Calculated properties

crystal	space group	method	remark	net magnetic moment [μB per formula unit]
Ag₂NiO₂	R3̄m, #166	r2SCAN+U	-	0.00
Mo2Mn3Al	P63/mmc	r²SCAN	the magnetic order is undecided	0.00
NpPd₂Ge₂	I4/mmm, #139	r²SCAN	-	0.00
1T-MnO2	P-3m1	r2SCAN+rVV10	-	3.0
ZnGe₂As₂	I4₁/amd, #141	r²SCAN	-	0.00
Sc₂FeTl₄Sn₂	I4/mmm, #139	HSE06	doubtful: it relaxed to a cell whose proportions differ from the given one's by over 8%; another spin order may be lower	2.57
RbSc(HPO₃)₂	P3̄m1, #164	r²SCAN	-	0.00
gadolinium nickel borocarbide	I4/mmm, #139	HSE06	-	7.63
Cr₇Al₄₅	C2/m, #12	r²SCAN	-	0.00
Ti₄Mn₄VFe₃Al₄	P4̄3m, #215	r²SCAN	doubtful; another spin order may be lower	15.80
Cu₃TiTe₃I	R3m, #160	r2SCAN+rVV10	-	0.00
ZrMoGa₃	Cmme, #67	r²SCAN	-	0.00